Calculated properties

| compound | space group | functional | remark | result |
|---|---|---|---|---|
| NaCa3VN4 | P-1 | DFT-PBE | - | volume of the unit cell 275.9 Å³; number of formula units Z 2 |
| Al7PBi2Sb4 | R3m | PET-OMAD-S (machine-learned potential) | - | volume of the unit cell (hexagonal axes, 42 atoms) 1197 Å³ |
| orthorhombic Al6GaPAs6 | Imm2, #44 | PET-MAD-S 1.6 (machine-learned potential) | - | volume of the unit cell 631.5 Å³; number of formula units Z 2; volume per atom 22.55 Å³ |
| SrAl2Se4 | P4/nbm | MACE-MPA-0+D3(BJ) (machine-learned potential) | - | volume of the unit cell (Z = 2) 364.9 Å³ |
| M'-yttrium orthotantalate | P2/c, #13 | MACE-MPA-0+D3(BJ) (machine-learned potential) | - | volume of the unit cell 149.3 Å³; number of formula units Z 2 |
| trigonal InB2NAs2 | P3m1, #156 | DFT-r2SCAN | - | volume of the unit cell (Z = 2) 170.7 Å³; volume per atom 14.22 Å³ |
| ferroelectric lithium metaniobate | R3c, #161 | AM05 | - | volume of the unit cell (hexagonal axes, 30 atoms) 317.9 Å³ |
| monoclinic ordered NbAs0.25P0.75 | Cm, #8 | PET-MAD-S 1.6 (machine-learned potential) | - | volume of the unit cell (16 atoms) 261.9 Å³ |
| Sc4CoRh5Sn4 | Pm | DFT-PBEsol | - | volume of the unit cell 245.5 Å³; number of atoms in the cell 14 |
| orthorhombic AlTiHf2C4 | Pmmm, #47 | r²SCAN+SOC | - | volume of the unit cell (Z = 1) 91.10 Å³ |
| PbGeO2 | Cm | rev-vdW-DF2 | - | volume of the unit cell 276.7 Å³; number of atoms in the cell 16; volume per atom 17.29 Å³ |
| Ni2Br3Cl | P1 | rVV10 | - | volume of the unit cell 140.3 Å³; number of formula units Z 1; volume per atom 23.38 Å³ |
| tetragonal ZnIr2Rh9 | P4/mmm, #123 | DFT-r2SCAN | - | volume of the unit cell 165.4 Å³; number of formula units Z 1 |
| trigonal MoNbSSe3 | P3m1, #156 | GFN1-xTB (tight binding) | doubtful: it relaxed to a cell whose proportions differ from the given one's by over 8% | volume of the unit cell 109.4 Å³; number of formula units Z 1; volume per atom 18.23 Å³ |
| trigonal Sn5Ge4 | P-3, #147 | DFT-r2SCAN | - | volume of the unit cell (54 atoms) 1598 Å³ |
| orthorhombic Sc2SiO5 (scandium monosilicate) | Pnma, #62 | MACE-MPA-0 (machine-learned potential) | - | volume of the unit cell 419.5 Å³; number of formula units Z 4 |